Br6 Fr2 Mn1 [Fm-3m] by r2SCAN+U+rVV10 -> distance to the next valence band of its spin 0.00 eV
In8 La3 Mg3 [Immm] by r2SCAN meta-GGA -> unscreened plasma energy of free electrons 3.00 eV, least unscreened plasma energy over polarisations 2.53 eV, lowest plasmon 11.63 eV, plasmonic quality −ε1/ε2 at 633 nm 0.09, sunlight absorbed by an opaque piece 38 %, daylight through a 10 nm film 18 %
Mg1 Ni3 P4 Rh3 [P-6m2] by r2SCAN meta-GGA -> mean Bader basin volume (Mg) 5.5 Å³, mean Bader basin volume (Ni) 11.3 Å³, mean Bader basin volume (Rh) 14.1 Å³, mean Bader basin volume (P) 14.7 Å³
CsRb2KS2 [P-4m2], +3.6% uniaxial strain along [100] by rev-vdW-DF2 -> volume 39.2 Å³ per atom
Ag6 Ga1 Mg1 [P-1] by r2SCAN meta-GGA -> formation energy 0.00 eV per atom
Sr2MnPbTe4 [P2/m] by optPBE-vdW -> volume 34.4 Å³ per atom
Ag1 Cl6 Pu1 Rb2 [I4/m] by r2SCAN+rVV10 -> magnetisation 0.20 T
Pd1 Si1 Y1 [Imm2] by r2SCAN meta-GGA -> volume 18.8 Å³ per atom
orthorhombic calcium zirconium trioxide [Pnma] by G0W0 from r2SCAN -> calculated band gap by G0W0 6.31 eV
Lu3Os [Pnma] by r2SCAN meta-GGA -> nearest neighbours (Lu–Os) 2.69 Å
Co1 Se1 Te1 [P3m1] by r2SCAN+rVV10 -> elastic constant (C11) 138 GPa, elastic constant (C12) 58.8 GPa, elastic constant (C13) 36.0 GPa, elastic constant (C33) 54.8 GPa, elastic constant (C44) 17.1 GPa, elastic constant (C14) -9.0 GPa
O18 Ta3 Y7 [P-1] by r2SCAN meta-GGA -> electron density of states mass 1.9 m_e, effective density of conduction states at 300 K 6.6e+19 per cm³, distance to the next conduction band 0.23 eV, hole mass 2.2 m_e, hole density of states mass 2.2 m_e, effective density of valence states at 300 K 8e+19 per cm³
Ag2 S2 Se2 Sn1 Sr1 [C2], holes by r2SCAN+SOC (remark: The undoped crystal's own electrons and holes change the coefficient by 10 μV/K or more up to 10¹⁸ per cm³ at 600 K and up to 10¹⁹ at 900 K, and the second set's often at heavier doping and lower temperature too. Those values hang on the gap, and on giving electrons and holes the same relaxation time. r2SCAN usually makes a gap too narrow. HSE06 gives these bands a gap of 0.83 eV) -> Seebeck coefficient at 900 K (doping 1e+18 per cm³) 40 μV/K, Seebeck coefficient at 900 K (doping 1e+19 per cm³) 262 μV/K, Seebeck coefficient at 900 K (doping 1e+20 per cm³) 158 μV/K
Fe2Pd4Pt3 [C2/m] by r2SCAN+SOC -> magnetic anisotropy constant 0.64 MJ/m³, magnetic anisotropy energy 0.26 meV per magnetic atom, magnetic anisotropy field 2.0 T, magnetic hardness parameter 1.13, bound on the energy product 127 kJ/m³, spin magnetisation 0.80 T
ordered K0.5Li0.5CaMgMnVP3O12 [P1] by r2SCAN+U -> density 3.45 g/cm³, energy above competing phases 23 meV/atom
Ba3P6O6N8 [P-3], O on N's site, site 6g at 0.02 0.33 0.4, in equilibrium with the phases into which the crystal would decompose by r2SCAN with HSE06 band edges -> formation energy with Fermi level at valence band top (charge +1) -1.46 eV, formation energy with Fermi level at valence band top (charge 0) 2.48 eV, formation energy with Fermi level at valence band top (charge -1) 5.36 eV
Mg8Pt6Sb [R-3] by r2SCAN meta-GGA -> states at Fermi level with spin-orbit coupling 0.42 per eV per atom
ScWN3 [P21/m], at 300 K by r2SCAN meta-GGA -> lattice thermal conductivity (a) 14 W/(m K), lattice thermal conductivity (b) 21 W/(m K), lattice thermal conductivity (c) 13 W/(m K)
ZrRhCuSn [F-43m] by r2SCAN meta-GGA -> interband ε2 (0.5 eV) 0.01, interband ε2 (0.75 eV) 0.02, interband ε2 (1 eV) 1.7, interband ε2 (1.25 eV) 48, interband ε2 (1.5 eV) 39, interband ε2 (2 eV) 16
Cl6 Eu1 Li1 Tl2 [P2_1/c] by r2SCAN+rVV10 -> energy above hull 52 meV/atom, cohesive energy 3.52 eV/atom, density 4.87 g/cm³, formation energy with spin-orbit coupling -1.830 eV/atom
Au2 Cs2 Hg1 [C2/c] by r2SCAN meta-GGA -> hole mass (at 17° from [10−1]) 0.29 m_e, hole mass (along b) 0.55 m_e, hole mass (at 2° from [101]) 1.1 m_e
Cd1 Sn1 Zn1 Zr1 [Pmmm] by r2SCAN meta-GGA -> density of states within about 0.2 eV of the Fermi level 0.321 states/eV per atom, mean Fermi velocity 7.138 10⁵ m/s, Drude plasma energy (mean over directions) 5.294 eV, resistivity times mean free path, ρλ (mean over directions) 16.31 10⁻¹⁶ Ω m²
L12 triiron aluminide by PBEsol+DMFT at 600 K with a fixed double counting -> magnetic ions' share of the states at the poorer edge of the gap by DMFT, taken as 0 if there is no gap or a wide band sets it 0.00 %, mean lasting moment of the Fe atoms by DMFT 1.65 μB
Bi1 La3 O4 Se3 [Amm2], electrons by r2SCAN+SOC -> Seebeck coefficient at 600 K (doping 1e+18 per cm³) -723 μV/K, Seebeck coefficient at 600 K (doping 1e+19 per cm³) -525 μV/K, Seebeck coefficient at 600 K (doping 1e+20 per cm³) -330 μV/K, Seebeck coefficient at 600 K (doping 1e+21 per cm³) -155 μV/K
Pd1 Pt1 Si1 [P4/nmm], neutral point defect V_Pd, 24 atoms/cell by r2SCAN meta-GGA -> largest shift of a host atom 0.138 Å
cubic Y2O3 [Ia-3], Ge on Y's site, site 8a at 0 0 0 by HSE06 hybrid DFT -> transition level above valence band (+1/-1) 3.53 eV, transition level below conduction band (+1/-1) 2.12 eV
NaGa5I6 [C2/m] by r2SCAN+rVV10 -> volume 34.2 Å³ per atom
TiAuZn2 [P4/mmm] by DFT-LDA -> formation energy -0.26 eV per atom
Cr1 Nb1 O6 Sc1 [P-31c] by r2SCAN+U -> elastic constant (C11) 317 GPa, elastic constant (C12) 200 GPa, elastic constant (C13) 122 GPa, elastic constant (C33) 215 GPa, elastic constant (C44) 71.5 GPa, elastic constant (C15) 52.0 GPa
Cu2CdSiTe4 [Ama2] by HSE06 hybrid DFT -> density 5.679 g/cm³, mean distance to the nearest neighbour 2.589 Å, lattice constant a 8.626 Å, lattice constant b 8.665 Å, lattice constant c 12.17 Å; vs experiment: Cu2CdSiTe4 (tetragonal, I-42m): density = 5.8811 g/cm³ (calculated from X-ray cell)
Ac1 Np1 O6 Ti1 [P312] by r2SCAN+U -> field gradient Vzz (Ac) -10.2 ×10²¹ V/m², field gradient's asymmetry (Ac) 0.00, field gradient Vzz (Ti) 0.20 ×10²¹ V/m², field gradient's asymmetry (Ti) 0.00, quadrupole coupling size (Ti) 1.22 MHz, highest NQR line (Ti) 0.260 MHz
Nb4N5 [I4/m], -1.6% biaxial strain in the (001) plane by TASK -> density of states within about 0.2 eV of the Fermi level 0.170 states/eV per atom